Computed values

* FeGa4La (Pmma): DFT (r2SCAN) log moment slope with log volume 2.31, hydrostatic bulk modulus 75.3 GPa
* Sb3TeTi12 (Pmmm): DFT (r2SCAN) log moment slope with log volume 1.76
* CrIrMnTi (F-43m): DFT (r2SCAN) log moment slope with log volume 1.01, hydrostatic bulk modulus 167 GPa
* La2Sc (C2/m): DFT (r2SCAN) log moment slope with log volume 1.40, hydrostatic bulk modulus 28.7 GPa